Task: estimate the r2SCAN meta-GGA result for Nb2SbO7F in Cmmm.
Answer: splitting of the top two valence bands 0.12 eV

Task: estimate the r2SCAN+rVV10 result for the barium lanthanum gallium sulfide Ba₂LaGaS₅ in Cmc2₁.
Answer: splitting of the top two valence bands 0.00 eV

Task: estimate the r2SCAN meta-GGA result for the lithium erbium scandium selenide Li₃ErSc₂Se₆ in C2/m.
Answer: splitting of the top two valence bands 0.00 eV

Task: estimate the r2SCAN+rVV10 result for CsKSn2Sb2 in P3m1.
Answer: splitting of the top two valence bands 0.70 eV

Q: What does r2SCAN meta-GGA give for calcium scandate in Fd-3m?
A: The splitting of the top two valence bands is 0.00 eV.

Q: What does r2SCAN meta-GGA give for CsCaAsO₄ in P2₁/m?
A: The splitting of the top two valence bands is 0.08 eV.

Q: What does r2SCAN+rVV10 give for Rb₂PtBr₃Cl in Amm2?
A: The splitting of the top two valence bands is 0.04 eV.

Q: What does r2SCAN+rVV10 give for the rubidium barium niobium sulfide RbBaNbS₄ in P2₁/m?
A: The splitting of the top two valence bands is 0.00 eV.

Q: What does r2SCAN meta-GGA give for LaGaO3 in Imma?
A: The splitting of the top two valence bands is 0.12 eV.

Q: What does r2SCAN+rVV10 give for Cs₂AlBSe₄ in C2?
A: The splitting of the top two valence bands is 0.44 eV.

Q: What does r2SCAN+rVV10 give for chalcopyrite ZnSiSb₂?
A: The splitting of the top two valence bands is 0.00 eV.

Task: estimate the r2SCAN+rVV10 result for Fr2LiTmAt6 in Fm-3m.
Answer: splitting of the top two valence bands 0.00 eV

Task: estimate the r2SCAN meta-GGA result for the rubidium indium tungsten oxide RbInW₂O₈ in P-3m1.
Answer: splitting of the top two valence bands 0.00 eV

Task: estimate the r2SCAN+rVV10 result for the rubidium lithium sulfide Rb₃LiS₂ in Ibam.
Answer: splitting of the top two valence bands 0.00 eV

Q: What does r2SCAN meta-GGA give for Na4Sr3P4 in Immm?
A: The splitting of the top two valence bands is 0.23 eV.

Q: What does r2SCAN meta-GGA give for the barium strontium tantalum oxide BaSrTa₂O₇ in Immm?
A: The splitting of the top two valence bands is 0.02 eV.

Task: estimate the r2SCAN meta-GGA result for Pb2Bi2O7 in Cm.
Answer: splitting of the top two valence bands 0.40 eV

Q: What does r2SCAN+rVV10 give for RbCuMgSe2 in Cmme?
A: The splitting of the top two valence bands is 0.16 eV.

Task: estimate the r2SCAN+rVV10 result for the barium indium antimonide Ba₃In₂Sb₄ in Pnnm.
Answer: splitting of the top two valence bands 0.02 eV

Q: What does r2SCAN+rVV10 give for K₂GeSe₃ in P-1?
A: The splitting of the top two valence bands is 0.00 eV.

Task: estimate the r2SCAN+rVV10 result for potassium tetrabromomercurate in Pbam.
Answer: splitting of the top two valence bands 0.27 eV

Q: What does r2SCAN meta-GGA give for KAl(CO₃)₂ in R-3?
A: The splitting of the top two valence bands is 0.00 eV.

Task: estimate the r2SCAN+rVV10 result for Cs2AsBrCl6 in Fm-3m.
Answer: splitting of the top two valence bands 0.00 eV

Task: estimate the r2SCAN+rVV10 result for the rubidium barium antimonide RbBaSb in P6₃/mmc.
Answer: splitting of the top two valence bands 1.06 eV

Q: What does r2SCAN+rVV10 give for the barium neodymium protactinium arsenide Ba₂NdPaAs₄ in P2/m?
A: The splitting of the top two valence bands is 0.22 eV.

Q: What does r2SCAN+rVV10 give for C₆H₆BrCdNO₃ in P-1?
A: The splitting of the top two valence bands is 0.00 eV.

Task: estimate the r2SCAN meta-GGA result for the indium aluminum nitride In₃AlN₄ in Cm.
Answer: splitting of the top two valence bands 0.05 eV

Task: estimate the r2SCAN meta-GGA result for LaSiF₇ in P2₁/m.
Answer: splitting of the top two valence bands 0.00 eV

Q: What does r2SCAN+rVV10 give for C₅H₄O₄ in Cmcm?
A: The splitting of the top two valence bands is 0.00 eV.

Task: estimate the r2SCAN+rVV10 result for C₁₁H₁₉ClN₂Pd in P-1.
Answer: splitting of the top two valence bands 0.01 eV

Q: What does r2SCAN meta-GGA give for La₄MgSi₃O₁₃ in P6₃?
A: The splitting of the top two valence bands is 0.02 eV.

Q: What does r2SCAN meta-GGA give for BaPtWO6 in P312?
A: The splitting of the top two valence bands is 0.35 eV.